Calculated properties

r2SCAN meta-GGA run on Sc2MgAl5 in Amm2 finished: nearest-neighbour spacing d(Al–Al) = 2.81 Å, closest Mg–Al contact distance = 2.85 Å, closest Sc–Al contact distance = 2.90 Å
the study of doping limits (r²SCAN+rVV10, against HSE06's band edges) run on NdTlTe₂ in R3̄m finished: n-type pinning energy below the CBM = 0.13 eV, p-type doping limit relative to the valence band maximum = -0.67 eV